First-principles data

InCrSe3 (space group P21/m, no. 11) was studied in r2SCAN+rVV10, where its Neel temperature equals 100 K, its mean field temperature equals 216 K, its Curie Weiss temperature equals 90 K, its magnon bandwidth equals 64 meV and its fastest magnon speed equals 10 km/s.
The (1 1 0) facet of L21 ThAu2In (12.5 Å thick film) was studied in OFR2 (remark: doubtful: it includes the strain energy of another functional's geometry), where its surface energy equals 1.1 J/m2.
rhodium diarsenide (RhAs2) (space group Pnnm, no. 58) was studied in r²SCAN, where its states at the Fermi level equals 0.29 per eV per atom.
Within r²SCAN, aluminium thiophosphate (AlPS4) (space group I-4, no. 82) is found to have an energy of formation of -0.7 eV/atom.
Within DD-RSH-CAM, the point defect v_{O} in hafnium zirconate (HfZrO4) (space group P-1, no. 2) (2i site at (0.43, 0.17, 0.34)) (remark: further charges may be stable) is found to have a transition level above valence band (+2/+1) of 4.31 eV, a transition level below conduction band (+2/+1) of 2.20 eV, a transition level above valence band (+1/0) of 4.82 eV and a transition level below conduction band (+1/0) of 1.69 eV.
La3PbC (space group Pm-3m, no. 221) was studied in r²SCAN, where its reflectance (450 nm) equals 45 %, its reflectance (550 nm) equals 43 %, its reflectance (633 nm) equals 42 % and its reflectance (650 nm) equals 43 %.
Within WC, HfRuCoAl (space group F-43m, no. 216) (fixed HfRuIrAl cell) is found to have a net moment of 0.0 μB/atom.
Within r2SCAN+U shifted to the HSE06 gap, Sr2FePuO6 (space group P21/c, no. 14) is found to have a refractive index at long wavelengths of 2.14, an electronic permittivity of 4.57, a refractive index at 589 nm of 2.22, a birefringence at long wavelengths of 0.019, a birefringence at 589 nm of 0.022 and an onset of direct absorption at 1 per μm of 2.88 eV.
Within r2SCAN+rVV10, K2PuSnS4 (space group P2/m, no. 10) is found to have an energy above hull of 39 meV/atom, a cohesive energy of 4.09 eV/atom, a density of 4.49 g/cm³ and a formation energy with spin-orbit coupling of -1.424 eV/atom.
RhPtSi (space group F-43m, no. 216) was studied in r²SCAN, where its volume equals 15 Å³/atom.
CuPCl (space group R-3m, no. 166) was studied in HSE, where its computed least direct gap equals 1.45 eV and its computed band gap with spin-orbit coupling equals 0.78 eV.
Within r²SCAN, Ti3MnGa2C2 (space group P3m1, no. 156) is found to have a log moment slope with log volume of 3.27 and a hydrostatic bulk modulus of 125 GPa.
Within HSE, Cs3AuC4N4 (space group R3c, no. 161) is found to have a lowest optical phonon at the zone centre (negative if imaginary) of 22.34 cm⁻¹.
Within r²SCAN, Sr3V2H2O5 (space group Immm, no. 71) (at a temperature of 300 K) is found to have a frequency below which heat is carried in 100 nm grains (50%) of 107 cm-1 and a frequency below which heat is carried in 100 nm grains (90%) of 397 cm-1.
Within mBEEF, AgMn2AlO4 (space group I-42m, no. 121) (remark: not the ground state) is found to have a largest spin moment on one atom of 4.521 μB.
Within r2SCAN+U, β-chromium(III) oxyhydroxide (space group Pmn21, no. 31) is found to have an energy above hull of 0.0 meV/atom and a density of 4.51 g/cm³. As measured, CrO(OH) (bracewellite, Pnma) has a density of 4.47 g/cm³ (single crystal).